Computed values

Cd2PtO4 (Cmmm, no. 65), on the lattice of Ca2PtO4 by PBEsol → bulk modulus K 110 GPa
KOCN (R3m, no. 160) by r2SCAN → bulk modulus K 19 GPa
ordered LiBeP0.5Sb0.5 (P4mm, no. 99) by PET-OMat-S (machine-learned potential) → bulk modulus K 53 GPa
Ni2Sn (P63/mmc, no. 194) by r2SCAN → bulk modulus K 166 GPa
MgZr2O5 (Cmcm, no. 63) by r2SCAN → bulk modulus K 154 GPa
Zr3Ni12In (P4/mmm) by r2SCAN → bulk modulus K 184 GPa
TaNb3Pt (Cm, no. 8) by PET-OMat-S (machine-learned potential) → bulk modulus K 188 GPa
Rh6CuNiGa8 (I4/mmm, no. 139) by MACE-MPA-0 (machine-learned potential) → bulk modulus K 165 GPa
YTaO4 (I41/amd, no. 141) by PBEsol → bulk modulus K 138 GPa
LaY2Rh (Pnma, no. 62) by r2SCAN → bulk modulus K 51 GPa
SrMg3Si3 (Cmcm, no. 63) by r2SCAN → bulk modulus K 57 GPa
CoSnF6 (R-3, no. 148) by r2SCAN+U → bulk modulus K 25 GPa